## gallium(III) oxide (Ga2O3) (Pbcn)
MACE-MPA-0 (machine-learned potential) results
cell volume (Z = 4): 194.3 Å³

## Sn3PbGe4Si4 (P1)
DFT (PBEsol) results
unit-cell volume (12 atoms): 306.8 Å³